Computed values

1. LuLiS2 [R-3m]: r2SCAN ΔEf -2.1 eV/atom
2. Pt3Ca2Sb [R-3m]: r2SCAN density of states at the Fermi level with spin-orbit coupling 0.37 per eV per atom